Calculated properties

Q: What does OFR2 give for CoGeMo (Pnma)?
A: The N(E) within ~0.4 eV of E_F is 0.889 states/eV per atom.

Q: What does r2SCAN give for LiNbRu2 (Fm-3m)?
A: The N(E) within ~0.4 eV of E_F is 0.740 states/eV per atom.

Task: estimate the TASK result for AlBaO8P2 (P-3m1).
Answer: N(E) within ~0.4 eV of E_F 0.506 states/eV per atom

Q: What does PBEsol give for Al3Co2Mo (P4/mmm)?
A: The N(E) within ~0.4 eV of E_F is 0.687 states/eV per atom.

Task: estimate the HSE06 result for a neutral V_Sr center in Ga4IrRh2Sr (R-3m) (32-atom supercell).
Answer: N(E) within ~0.4 eV of E_F 0.235 states/eV per atom

Q: What does PBEsol give for In substituting for Sn in A15 Nb3Sn (Pm-3n) (1 in 8)?
A: The N(E) within ~0.4 eV of E_F is 1.173 states/eV per atom.

Task: estimate the r2SCAN result for Nb3Sb (Pm-3n).
Answer: N(E) within ~0.4 eV of E_F 0.670 states/eV per atom

Q: What does HSE06 give for AsBiGa2Sn4 (P1)?
A: The N(E) within ~0.4 eV of E_F is 0.102 states/eV per atom.

Q: What does r2SCAN-L give for Zr substituting for Mo in MoB (C2/c) (1 in 14)?
A: The N(E) within ~0.4 eV of E_F is 0.430 states/eV per atom.

Task: estimate the MS-PBEl result for BaGa2Ni3 (P-1).
Answer: N(E) within ~0.4 eV of E_F 0.666 states/eV per atom

Task: estimate the r2SCAN result for CoIn2 (Fddd) (remark: doubtful: the average over energy may be far from the value at the Fermi level itself, and can even change the other way).
Answer: N(E) within ~0.4 eV of E_F 0.863 states/eV per atom

Task: estimate the r2SCAN result for a Sb_Si center (site 4 of 4) in Hf2NiPdSi4 (Pm) (1 out of 16).
Answer: N(E) within ~0.4 eV of E_F 0.448 states/eV per atom

Task: estimate the r2SCAN result for a Fe_Au center in Au2Nb (P6/mmm) (1 out of 18).
Answer: N(E) within ~0.4 eV of E_F 0.417 states/eV per atom, spin polarization near the Fermi level -25.27 % and maximum spin magnetic moment on a single atom 2.988 μ_B

Q: What does LDA give for a Cd_Ti center in AgTi2 (I4/mmm) (with 25% cadmium)?
A: The N(E) within ~0.4 eV of E_F is 1.064 states/eV per atom.

Q: What does HSE06 give for MnRuScSi2 (I-4m2)?
A: The N(E) within ~0.4 eV of E_F is 0.307 states/eV per atom, the spin polarization near the Fermi level is 5.18 %, the largest normal-mode wavenumber at the simulation cell's Brillouin-zone center is 483.2 cm-1 and the maximum spin magnetic moment on a single atom is 3.584 μ_B.

Task: estimate the HSE06 result for an Al_Fe center in Fe2NiPt (I4/mmm) (1 out of 16) (remark: doubtful: the cells may be in different spin or electronic states, so their differences needn't come from the stated change).
Answer: N(E) within ~0.4 eV of E_F 0.296 states/eV per atom, spin polarization near the Fermi level -37.52 % and maximum spin magnetic moment on a single atom 3.398 μ_B

Q: What does HSE06 give for a Ga_B center (site 1 of 2) in B2Fe2NbTa (Amm2) (1 out of 10)?
A: The N(E) within ~0.4 eV of E_F is 0.252 states/eV per atom, the spin polarization near the Fermi level is -20.08 %, the total spin magnetic moment of the cell is 23.12 μ_B and the maximum spin magnetic moment on a single atom is 3.109 μ_B.

Task: estimate the PBEsol result for La substituting for Ba in BaPd5 (P6/mmm) (1 in 6).
Answer: N(E) within ~0.4 eV of E_F 0.847 states/eV per atom

Task: estimate the PBEsol result for Ge4Hf3Sb4Zr (I4mm) (at 4 gigapascals).
Answer: N(E) within ~0.4 eV of E_F 0.325 states/eV per atom

Task: estimate the r2SCAN result for a neutral C_i center in Cu3Sn (I4/mmm) (32-atom supercell).
Answer: N(E) within ~0.4 eV of E_F 0.292 states/eV per atom

Task: estimate the HSE06 result for Al10Mn3 (P6_3/mmc).
Answer: N(E) within ~0.4 eV of E_F 0.348 states/eV per atom, spin polarization near the Fermi level -1.26 % and maximum spin magnetic moment on a single atom 3.458 μ_B

Q: What does r2SCAN give for Heusler Fe2GaTi?
A: The N(E) within ~0.4 eV of E_F is 0.738 states/eV per atom, the spin polarization near the Fermi level is -79.56 % and the maximum spin magnetic moment on a single atom is 0.793 μ_B.

Q: What does HSE06 give for ZrCoSi (P4/nmm)?
A: The N(E) within ~0.4 eV of E_F is 0.455 states/eV per atom.

Task: estimate the r2SCAN result for Lu2AsTe (P3m1).
Answer: N(E) within ~0.4 eV of E_F 0.372 states/eV per atom and ΔE vs. P63/mmc order 53.20 meV atom⁻¹